DFT results

Within DFT (r2SCAN), Rh$_4$La$_2$Ge$_3$ in Cmce, #64 is found to have an average QTAIM charge of La of 1.46 e, an average QTAIM charge of Rh of -0.71 e and an average QTAIM charge of Ge of -0.03 e.
MoSc in Imma, #74 was studied in DFT (r2SCAN), where its average QTAIM charge of Sc equals 1.34 e and its average QTAIM charge of Mo equals -1.34 e.
Within DFT (r2SCAN), Hf2AuGa3 in Cm is found to have an average QTAIM charge of Hf of 1.46 e, an average QTAIM charge of Au of -1.50 e and an average QTAIM charge of Ga of -0.48 e.
Within DFT (r2SCAN), BiZr$_4$As$_2$P in P$\bar{6}$m2, #187 is found to have an average QTAIM charge of Zr of 1.59 e, an average QTAIM charge of Bi of -1.20 e, an average QTAIM charge of As of -1.77 e and an average QTAIM charge of P of -1.63 e.